GaAl3P4 (P-43m) / r2SCAN meta-GGA / highest mode slope 6.0 cm-1/GPa / highest mode Gruneisen parameter 1.23 / least Gruneisen parameter of modes from 50 cm-1 -1.1 / bulk modulus 90 GPa
melilite-type Er₂Be₂GeO₇ / r2SCAN meta-GGA / highest mode slope 8.5 cm-1/GPa / highest mode Gruneisen parameter 1.47 / least Gruneisen parameter of modes from 50 cm-1 0.59 / bulk modulus 171 GPa
HfPd₅Si (P4/mmm) / r2SCAN meta-GGA / highest mode slope 3.9 cm-1/GPa / highest mode Gruneisen parameter 2.13 / least Gruneisen parameter of modes from 50 cm-1 1.8 / bulk modulus 188 GPa
V₅Ge₃ (P6₃/mcm) / r2SCAN meta-GGA / highest mode slope 4.8 cm-1/GPa / highest mode Gruneisen parameter 1.69 / bulk modulus 121 GPa
HfTi5N5 (C2/m) / r2SCAN meta-GGA / highest mode slope 3.2 cm-1/GPa / highest mode Gruneisen parameter 1.20 / least Gruneisen parameter of modes from 50 cm-1 0.45 / bulk modulus 246 GPa
sodalite-type Sr₄Al₆O₁₂Te / r2SCAN meta-GGA / highest mode slope 9.6 cm-1/GPa / highest mode Gruneisen parameter 0.88 / least Gruneisen parameter of modes from 50 cm-1 -3.2 / bulk modulus 87 GPa
Ba₅V₅O₁₄ (C2/m) / r2SCAN+U / highest mode slope 2.0 cm-1/GPa / highest mode Gruneisen parameter 0.23 / least Gruneisen parameter of modes from 50 cm-1 -0.04 / bulk modulus 97 GPa
PdCrO2 (R-3m) / r2SCAN+U / highest mode slope 4.7 cm-1/GPa / highest mode Gruneisen parameter 1.20 / least Gruneisen parameter of modes from 50 cm-1 0.3 / bulk modulus 177 GPa
Ce₃Ga (Pm-3m) / r2SCAN meta-GGA / highest mode slope 5.4 cm-1/GPa / highest mode Gruneisen parameter 1.90 / least Gruneisen parameter of modes from 50 cm-1 -0.2 / bulk modulus 42 GPa